Calculated properties

Crystal	Space group	Theory	Result
ZrW2N3	P3m1	PET-OMAD-S (machine-learned potential)	conventional cell volume 151.0 Å³; number of formula units Z 2
Ti3S4Te2	P3m1	rVV10	conventional cell volume (9 atoms) 201.2 Å³; volume per atom 22.35 Å³
C10H14CoN8O2	C2/m	r2SCAN+rVV10	conventional cell volume (70 atoms) 698.6 Å³; volume per atom 9.980 Å³
IrSc3O6	R-3	GGA-PBEsol	conventional cell volume (hexagonal axes) 692.8 Å³; number of atoms in the cell 60
GaAg2Cd6	P-3m1	r²SCAN	conventional cell volume (Z = 1) 180.5 Å³; volume per atom 20.06 Å³
In4AsP2Te	Cmmm	MS0	conventional cell volume 373.9 Å³; number of formula units Z 2; volume per atom 23.37 Å³
Ru3NbTaLa	I4/mmm	HSE03	conventional cell volume 427.8 Å³; number of atoms in the cell 24; volume per atom 17.83 Å³
YBF	P-3m1	r2SCAN+rVV10	conventional cell volume (6 atoms) 81.96 Å³; volume per atom 13.66 Å³
Cu2Pb3SrO6	C2	MACE-MPA-0 (machine-learned potential)	conventional cell volume 370.5 Å³; number of atoms in the cell 24
Al4AuY	Cmcm	r²SCAN	conventional cell volume 449.5 Å³; number of formula units Z 4; volume per atom 18.73 Å³
tetradymite (Bi2Te2S)	-	rev-vdW-DF2	conventional cell volume (hexagonal axes, Z = 3) 477.4 Å³; volume per atom 31.83 Å³
Pd4V3	P6/mmm	PET-MAD-S 1.6 (machine-learned potential)	conventional cell volume 99.79 Å³; number of formula units Z 1